DFT results

We ran LAK on TiTa2CN2 (P3m1) (remark: doubtful: it includes the strain energy of another functional's geometry) and found that its enthalpy of formation is -0.95 eV/atom.
We ran HSE06 on CsBrF2 (R-3m) (+0.75% (0001) biaxial strain) and found that its calculated lowest direct bandgap is 4.897 eV.
We ran r2SCAN on Al2In3N3Sb2 (R3m) and found that its enthalpy of formation is -0.12 eV/atom.
When conduction electrons in AuAgCl4 (C2/c) is calculated with r2SCAN with spin–orbit coupling (remark: The undoped crystal's own electrons and holes change the coefficient by 10 μV/K or more up to 10¹⁸ per cm³ at 600 K and up to 10¹⁹ at 900 K, and the second set's often at heavier doping and lower temperature too. Those values hang on the gap, and on giving electrons and holes the same relaxation time. r2SCAN usually makes a gap too narrow. HSE06 gives these bands a gap of 1.83 eV), the thermopower at 900 K for a doping level of 1e+18 cm⁻³ is -248 uV/K, the thermopower at 900 K for a doping level of 1e+19 cm⁻³ is -401 uV/K, the thermopower at 900 K for a doping level of 1e+20 cm⁻³ is -287 uV/K and the thermopower at 900 K for a doping level of 1e+21 cm⁻³ is -111 uV/K.
We ran r2SCAN+rVV10 on PuNp2Tl3S6 (C2/m) and found that its energy above the ground-state hull is 0.0 meV atom⁻¹, its cohesive energy Ec is 4.76 eV/atom, its density is 7.81 g/cm^3 and its ΔEf with SOC is -1.426 eV/atom.
We ran r2SCAN on CrCu2ZnN (P4/mmm) (-4.5% biaxial strain in the (001) plane, other dimensions held) (remark: doubtful) and found that its orbital magnetic moment μL of the most magnetic species is -0.015 μB, its elastic strain energy is 58.33 meV atom⁻¹ and its mean in-plane stress σ∥ (positive = tensile) is -19.86 GPa.
We ran r2SCAN on AuSrAs2 (Cmcm) and found that its R(450 nm) is 36 %, its R(550 nm) is 41 %, its R(633 nm) is 50 % and its R(650 nm) is 52 %.
When stibnite Sb2S3 (Pnma) (+0.75% biaxial strain in the (100) plane) is calculated with r2SCAN+D3(BJ), the longest center-to-vertex distance in the S coordination polyhedron is 2.682 Å and the relative change in the (100) interplanar spacing is -0.597 %.
When a dilute Ti dopant in Sn4Ni3 (C2/m) is calculated with r2SCAN (remark: it replaces Sn), the solution energy E_sol at solute saturation is 1.21 eV and the volume change ΔV is -5.0 Å³ per solute atom.
When rhombohedral perovskite AlPrO3 is calculated with vdW-DF3-opt2, the compression modulus is 197 GPa.
When H_i in AgYTe2 (P-421m) is calculated with r2SCAN+rVV10 with HSE06 band edges, the (+/-) charge transition level above the VBM is 0.66 eV and the (+/-) charge transition level below the CBM is 0.79 eV.
When GaPtYCa (Amm2) is calculated with r2SCAN, the imaginary dielectric function ε2 (interband only) at 0.5 eV is 51, the imaginary dielectric function ε2 (interband only) at 0.75 eV is 52, the imaginary dielectric function ε2 (interband only) at 1 eV is 41, the imaginary dielectric function ε2 (interband only) at 1.25 eV is 35, the imaginary dielectric function ε2 (interband only) at 1.5 eV is 29 and the imaginary dielectric function ε2 (interband only) at 2 eV is 12.
We ran r2SCAN+rVV10 on C10H8MnO6 (C2/c) and found that its compression modulus is 15 GPa.
We ran r2SCAN on TaB3 (C2/m) and found that its plasma frequency ωp is 5.50 eV, its RMS Fermi velocity is 7.17 ×10⁵ m/s, its ρ0λ product is 12.5 ×10⁻¹⁶ Ω m², its ωp,min is 5.10 eV, its largest principal value of ωp is 6.11 eV and its resistivity scaling figure of merit ρλ for the best axis is 10.4 ×10⁻¹⁶ Ω m².
When neutral V_Sr (site 2 of 2) in InSr2NaBr6 (R3) (30-atom cell, chemical potentials of the pure elements) is calculated with PET-OMat-S+D3(BJ) (machine-learned potential), the ΔEf is 5.50 eV.
We ran r2SCAN on Ta4Mo3Pt (Pmmm) and found that its average Ta Bader charge is 0.83 e, its average Mo Bader charge is -0.54 e and its average Pt Bader charge is -1.71 e.
We ran HSE06 on Ca2RbCl5 (Immm) and found that its calculated Eg^dir is 6.24 eV and its calculated band gap including spin-orbit coupling is 6.23 eV.
We ran PBEsol on Ba4SbI5 (Immm) (remark: doubtful) and found that its directionally averaged hole effective mass (harmonic mean) is 0.556 m₀.
When MoTaHfO6 (P-31c) is calculated with HSE06, the size of the largest magnetic moment inside any molybdenum atomic sphere is 1.83 μB.
We ran r2SCAN on TaZnAl (P4/nmm) and found that its ρλ along the c-axis is 24.25 10⁻¹⁶ Ω m².
We ran r2SCAN on IrLa2Ca (R3m) (at p = 2 GPa) (remark: without LO-TO splitting) and found that its highest optical phonon frequency at Γ is 141 cm^-1.
We ran HSE06 on Li5PSe4F2 (Amm2) and found that its calculated band-gap energy is 2.19 eV.
When conduction electrons in Nb2CuSrO6F (I-4m2) is calculated with r2SCAN with spin–orbit coupling (remark: The undoped crystal's own electrons and holes change the coefficient by 10 μV/K or more up to 10¹⁹ per cm³ at 300 K, up to 10²⁰ at 600 K and up to 10²⁰ at 900 K, and the second set's often at heavier doping and lower temperature too. Those values hang on the gap, and on giving electrons and holes the same relaxation time. r2SCAN usually makes a gap too narrow. HSE06 gives these bands a gap of 1.28 eV), the thermopower at 300 K for a doping level of 1e+18 cm⁻³ is -306 uV/K, the thermopower at 300 K for a doping level of 1e+19 cm⁻³ is -299 uV/K, the thermopower at 300 K for a doping level of 1e+20 cm⁻³ is -153 uV/K and the thermopower at 300 K for a doping level of 1e+21 cm⁻³ is -24 uV/K.
When Ag2CaO4 (Pbcm) is calculated with r2SCAN, the principal component of the electric field gradient at the silver site is -4.89 ×10²¹ V/m², the asymmetry parameter of the electric field gradient at Ag is 0.77, the principal component of the electric field gradient at the calcium site is -2.78 ×10²¹ V/m², the asymmetry parameter of the electric field gradient at Ca is 0.67, the Ca quadrupolar coupling constant CQ (absolute value) is 2.74 MHz and the highest zero-field quadrupole resonance frequency of the Ca nuclei is 0.560 MHz.
When C on N's site next to a vacancy of B in h-BN (P63/mmc) is calculated with PBE0 (remark: C_N–v_B(+1) can rearrange into a lower defect; C_N–v_B can rearrange into a lower defect), the (+/-) charge transition level above the VBM is 3.11 eV.
Measurements on MoO2 (P21/c) find a formation enthalpy of -588.9 kJ/mol (298 K). When monoclinic MoO2 (P21/c) is calculated with r2SCAN, the enthalpy of formation is -2.11 eV/atom.
We ran r2SCAN+rVV10 on SnBr4·5H2O (C2/c) and found that its electron effective mass along a direction 7° from [10−1] is 0.40 m₀, its effective mass of electrons along the crystallographic b axis is 1.0 m₀ and its electron effective mass at 22° from the normal to the ab plane is 1.3 m₀.
When Sn_i in SnCa2O4 (Pbam) is calculated with r2SCAN with HSE06 band edges (remark: further charges may be stable), the number of unpaired electrons in the -2 charge state is 0.00.
When the 189Os Mössbauer spectrum of V2Os3Si2 (R3m) is calculated with r2SCAN, the average isomer shift relative to a ¹⁸⁹Ir source is -0.29 mm/s.
When Al2Cd15Mg2Si6O32 (P-1) is calculated with r2SCAN, the compression modulus is 119 GPa.
We ran r2SCAN on KSmP2S7 (P21/c) and found that its hole effective mass along [001] is 2.2 m₀, its m*h,b is 3.6 m₀ and its effective mass of holes in the a direction is 15 m₀.
We ran PBE0 on N_O-Ta_Hf in monoclinic HfO2 (remark: N_O–Ta_Hf(+6) has rearranged away from the named sites; N_O–Ta_Hf(+6) may not be converged; the host may rearrange around N_O–Ta_Hf(+5)) and found that its (6+/5+) charge transition level above the VBM is 0.67 eV.